DFT results

1. orthorhombic Ta₂Ir₅Rh (Amm2): PBEsol+DMFT electronic specific heat coefficient C_el/T 6.912 mJ/(mol K²)